{"formula": "scandium zirconium phosphide ScZrP2", "sg": "Fd-3m", "xc": "BLYP", "remark": "doubtful: it includes the strain energy of another functional's geometry", "formation energy per atom [eV atom⁻¹]": -1.47}
{"formula": "Al4C2SeS", "sg": "Pc", "xc": "r²SCAN", "formation energy per atom [eV atom⁻¹]": -0.65}
{"formula": "L12 CrPt3", "sg": "Pm-3m", "xc": "PBEsol", "formation energy per atom [eV atom⁻¹]": -0.23}
{"formula": "C22H2F10O2Se3", "sg": "P-1", "xc": "optB86b-vdW", "remark": "doubtful: it includes the strain energy of another functional's geometry", "formation energy per atom [eV atom⁻¹]": -0.41}
{"formula": "Cu2RhSiSe4", "sg": "I-42m", "xc": "HSE06", "formation energy per atom [eV atom⁻¹]": -0.34}
{"formula": "AgRh3Cu6", "sg": "Pm", "xc": "PBEsol", "formation energy per atom [eV atom⁻¹]": 0.12}
{"formula": "IBr", "sg": "Cmcm", "expt.": "IBr (Cmc21): formation enthalpy = -10.5 kJ/mol, or -0.0544 eV/atom (298 K)", "xc": "r2SCAN+rVV10", "formation energy per atom [eV atom⁻¹]": -0.07}
{"formula": "Ba2HfSnS6", "sg": "P21/c", "xc": "r2SCAN+rVV10", "formation energy per atom [eV atom⁻¹]": -1.76}